Computed values

r2SCAN gives O7Sr2Ta2 in Cmcm, No. 63 a net magnetic moment of 0.00 μB per formula unit. r2SCAN gives O4PtV in I4_1md, No. 109 a net magnetic moment of 0.00 μB per formula unit. r²SCAN+rVV10 predicts that Ga9In3O17 in P6_3/mmc, No. 194 has a net magnetic moment of 0.00 μB per formula unit. r²SCAN+D4 gives I4TeW3 in P-1, No. 2 a net magnetic moment of 0.00 μB per formula unit. r2SCAN predicts that LaS2U in P4/nmm, No. 129 has a net magnetic moment of 2.86 μB per formula unit. r2SCAN gives KSn2 in P-3m1, No. 164 a net magnetic moment of 0.00 μB per formula unit. r²SCAN+rVV10 gives ClO5YZr2 in P2_1/c, No. 14 a net magnetic moment of 0.00 μB per formula unit. HSE06 gives Al4Co2Ni in R3m, No. 160 (remark: another spin order may be lower) a net magnetic moment of 2.98 μB per formula unit. r2SCAN gives CuS4V2 in Fd-3m, No. 227 a net magnetic moment of 3.00 μB per formula unit. PBE predicts that RhTi2 in I4/mcm, No. 140 has a net magnetic moment of 0.00 μB per formula unit. r²SCAN+rVV10 predicts that Cs2CuCdCl6 in I4/mmm has a net magnetic moment of 0.00 μB per formula unit. r²SCAN+rVV10 gives GaSb3Sr3 in P2_1/c, No. 14 a net magnetic moment of 0.00 μB per formula unit. PBEsol gives Ge4Mn6Sn2Y in P-6m2, No. 187 (remark: another spin order may be lower) a net magnetic moment of 11.98 μB per formula unit. r2SCAN predicts that Y16Mg3Ir4Al in R3m has a net magnetic moment of 1.9 μB per formula unit. HSE06 predicts that Fe2PtNi in I4/mmm has a net magnetic moment of 7.48 μB per formula unit. r²SCAN+rVV10 gives HgSe4Y2 in Fd-3m, No. 227 a net magnetic moment of 0.00 μB per formula unit. PBE gives Mn6AuInC2 in P4/mmm (remark: another spin order may be lower) a net magnetic moment of 14.40 μB per formula unit. r2SCAN gives HfTi2TaN4 in Cmcm a net magnetic moment of 0.00 μB per formula unit. HSE06 gives ClGdTe in P4/nmm, No. 129 (remark: other calculations of this phase find no net moment) a net magnetic moment of 7.00 μB per formula unit. HSE06 predicts that Cd3O2S in Cc, No. 9 has a net magnetic moment of 0.00 μB per formula unit. r2SCAN predicts that BaCa2Mg6N6 in P-31m, No. 162 has a net magnetic moment of 0.00 μB per formula unit. LDA gives I6MnSr2 in P-31m, No. 162 (remark: another spin order may be lower) a net magnetic moment of 5.00 μB per formula unit. LDA gives GeMnPd in P-62m, No. 189 a net magnetic moment of 3.18 μB per formula unit. HSE06 gives Pb(BF4)2 in C2/m a net magnetic moment of 0.00 μB per formula unit. r²SCAN+rVV10 predicts that C9H14Br5Cu2N in P-1, No. 2 has a net magnetic moment of 0.00 μB per formula unit. rVV10 gives Pt3S3Se7V2 in Cm, No. 8 (remark: another spin order may be lower) a net magnetic moment of 1.94 μB per formula unit. r²SCAN+rVV10 predicts that Ag2SSe in P-4m2, No. 115 has a net magnetic moment of 0.00 μB per formula unit. r2SCAN gives NiO2Rb3 in P4_12_12, No. 92 a net magnetic moment of 1.00 μB per formula unit. LDA predicts that CuNi2Pd in P2/m, No. 10 (remark: another spin order may be lower) has a net magnetic moment of 1.26 μB per formula unit. HSE06 predicts that AsO3Tl in Pma2, No. 28 has a net magnetic moment of 0.00 μB per formula unit. PBE gives Ru7Sm in Fm-3m, No. 225 (remark: 4f moments left out) a net magnetic moment of 0.00 μB per formula unit. SCAN predicts that AsClFe2 in R3m, No. 160 (remark: another spin order may be lower) has a net magnetic moment of 4.93 μB per formula unit.